Computed values

crystal & space group & case & theory & remark & result \\
\hline
BiGeF₇ & P2₁ & negative charge carriers (e⁻) & HSE06 with spin–orbit coupling & - & Seebeck coefficient at 600 K (doping 1e+18 per cm³) -633 μV/K; Seebeck coefficient at 600 K (doping 1e+19 per cm³) -436 μV/K; Seebeck coefficient at 600 K (doping 1e+20 per cm³) -248 μV/K; Seebeck coefficient at 600 K (doping 1e+21 per cm³) -111 μV/K \\
AuNb(PO4)2 & C2/m & holes & HSE06 with spin–orbit coupling & The holes are so heavy that they may hop rather than move in bands, which the calculation assumes & Seebeck coefficient at 600 K (doping 1e+18 per cm³) 784 μV/K; Seebeck coefficient at 600 K (doping 1e+19 per cm³) 585 μV/K; Seebeck coefficient at 600 K (doping 1e+20 per cm³) 386 μV/K; Seebeck coefficient at 600 K (doping 1e+21 per cm³) 183 μV/K \\
SrZr(PO4)2 & P-1 & holes & HSE06 with spin–orbit coupling & - & Seebeck coefficient at 600 K (doping 1e+18 per cm³) 786 μV/K; Seebeck coefficient at 600 K (doping 1e+19 per cm³) 588 μV/K; Seebeck coefficient at 600 K (doping 1e+20 per cm³) 391 μV/K; Seebeck coefficient at 600 K (doping 1e+21 per cm³) 204 μV/K \\
LaTaO4 & Pbca & holes & HSE06 with spin–orbit coupling & - & Seebeck coefficient at 600 K (doping 1e+18 per cm³) 723 μV/K; Seebeck coefficient at 600 K (doping 1e+19 per cm³) 525 μV/K; Seebeck coefficient at 600 K (doping 1e+20 per cm³) 335 μV/K; Seebeck coefficient at 600 K (doping 1e+21 per cm³) 170 μV/K \\
WBaN₃ & C2/m & negative charge carriers (e⁻) & r2SCAN with spin–orbit coupling & The undoped crystal's own electrons and holes change the coefficient by 10 μV/K or more up to 10¹⁸ per cm³ at 900 K, and the second set's often at heavier doping and lower temperature too. Those values hang on the gap, and on giving electrons and holes the same relaxation time. r2SCAN usually makes a gap too narrow. HSE06 gives these bands a gap of 2.02 eV & Seebeck coefficient at 600 K (doping 1e+18 per cm³) -745 μV/K; Seebeck coefficient at 600 K (doping 1e+19 per cm³) -547 μV/K; Seebeck coefficient at 600 K (doping 1e+20 per cm³) -348 μV/K; Seebeck coefficient at 600 K (doping 1e+21 per cm³) -152 μV/K \\
AsTeSe₃ & P2₁/m & negative charge carriers (e⁻) & r2SCAN with spin–orbit coupling & The undoped crystal's own electrons and holes change the coefficient by 10 μV/K or more up to 10²¹ per cm³ at 300 K, up to 10²¹ at 600 K and up to 10²¹ at 900 K, and the second set's often at heavier doping and lower temperature too. Those values, of which some even have their sign reversed, hang on the overlap, and on giving electrons and holes the same relaxation time. r2SCAN can close a real gap. HSE06 gives these bands no gap & Seebeck coefficient at 600 K (doping 1e+18 per cm³) 1 μV/K; Seebeck coefficient at 600 K (doping 1e+19 per cm³) 1 μV/K; Seebeck coefficient at 600 K (doping 1e+20 per cm³) 1 μV/K; Seebeck coefficient at 600 K (doping 1e+21 per cm³) 2 μV/K \\
Ge₃SiO₈ & P3₂21 & hole transport & HSE06 with spin–orbit coupling & The holes are so heavy that they may hop rather than move in bands, which the calculation assumes & Seebeck coefficient at 600 K (doping 1e+18 per cm³) 856 μV/K; Seebeck coefficient at 600 K (doping 1e+19 per cm³) 658 μV/K; Seebeck coefficient at 600 K (doping 1e+20 per cm³) 460 μV/K; Seebeck coefficient at 600 K (doping 1e+21 per cm³) 262 μV/K \\
CuBSeS & I2₁2₁2₁ & hole transport & r2SCAN with spin–orbit coupling & - & Seebeck coefficient at 600 K (doping 1e+18 per cm³) 705 μV/K; Seebeck coefficient at 600 K (doping 1e+19 per cm³) 508 μV/K; Seebeck coefficient at 600 K (doping 1e+20 per cm³) 320 μV/K; Seebeck coefficient at 600 K (doping 1e+21 per cm³) 160 μV/K \\
Rb₂TeSe₂ & Cmc2₁ & hole transport & HSE06 with spin–orbit coupling & - & Seebeck coefficient at 600 K (doping 1e+18 per cm³) 673 μV/K; Seebeck coefficient at 600 K (doping 1e+19 per cm³) 475 μV/K; Seebeck coefficient at 600 K (doping 1e+20 per cm³) 281 μV/K; Seebeck coefficient at 600 K (doping 1e+21 per cm³) 107 μV/K \\
Ca₃SeS₂ & P3̄m1 & hole transport & HSE06 with spin–orbit coupling & - & Seebeck coefficient at 600 K (doping 1e+18 per cm³) 573 μV/K; Seebeck coefficient at 600 K (doping 1e+19 per cm³) 377 μV/K; Seebeck coefficient at 600 K (doping 1e+20 per cm³) 200 μV/K; Seebeck coefficient at 600 K (doping 1e+21 per cm³) 77 μV/K \\
In₂Mg₃F₈ & C2/m & negative charge carriers (e⁻) & r2SCAN with spin–orbit coupling & - & Seebeck coefficient at 600 K (doping 1e+18 per cm³) -672 μV/K; Seebeck coefficient at 600 K (doping 1e+19 per cm³) -474 μV/K; Seebeck coefficient at 600 K (doping 1e+20 per cm³) -279 μV/K; Seebeck coefficient at 600 K (doping 1e+21 per cm³) -103 μV/K \\
half-Heusler BiIrHf & F4̄3m & hole transport & HSE06 with spin–orbit coupling & - & Seebeck coefficient at 600 K (doping 1e+18 per cm³) -32 μV/K; Seebeck coefficient at 600 K (doping 1e+19 per cm³) 76 μV/K; Seebeck coefficient at 600 K (doping 1e+20 per cm³) 171 μV/K; Seebeck coefficient at 600 K (doping 1e+21 per cm³) 73 μV/K \\
Ag₃PO₄ & C2/c & negative charge carriers (e⁻) & HSE06 with spin–orbit coupling & - & Seebeck coefficient at 600 K (doping 1e+18 per cm³) -509 μV/K; Seebeck coefficient at 600 K (doping 1e+19 per cm³) -313 μV/K; Seebeck coefficient at 600 K (doping 1e+20 per cm³) -136 μV/K \\
luzonite Ga3AlAs4 & P-43m & holes & r2SCAN with spin–orbit coupling & - & Seebeck coefficient at 600 K (doping 1e+18 per cm³) 569 μV/K; Seebeck coefficient at 600 K (doping 1e+19 per cm³) 373 μV/K; Seebeck coefficient at 600 K (doping 1e+20 per cm³) 195 μV/K; Seebeck coefficient at 600 K (doping 1e+21 per cm³) 79 μV/K \\
TaGaF₆ & Fm3̄m & hole transport & HSE06 with spin–orbit coupling & - & Seebeck coefficient at 600 K (doping 1e+18 per cm³) 719 μV/K; Seebeck coefficient at 600 K (doping 1e+19 per cm³) 521 μV/K; Seebeck coefficient at 600 K (doping 1e+20 per cm³) 324 μV/K; Seebeck coefficient at 600 K (doping 1e+21 per cm³) 140 μV/K \\
brannerite-type V₂MgO₆ & - & negative charge carriers (e⁻) & HSE06 with spin–orbit coupling & - & Seebeck coefficient at 600 K (doping 1e+18 per cm³) -838 μV/K; Seebeck coefficient at 600 K (doping 1e+19 per cm³) -640 μV/K; Seebeck coefficient at 600 K (doping 1e+20 per cm³) -442 μV/K; Seebeck coefficient at 600 K (doping 1e+21 per cm³) -247 μV/K \\